Li₂CdO₂ (P3̄m1)
functional: HSE
volume of the conventional unit cell (5 atoms): 50.40 Å³
volume per atom: 10.08 Å³

CuAgSe₄O₁₀ (P1̄)
functional: rVV10
unit cell volume (16 atoms): 238.4 Å³

LiCu2F6 (C2)
functional: r²SCAN
volume of the conventional unit cell (18 atoms): 181.1 Å³
volume per atom: 10.06 Å³

AgAlSe₂ (silver aluminium selenide) (P4₂/m)
functional: TPSS
cell volume: 259.6 Å³
number of formula units Z: 2
volume per atom: 32.45 Å³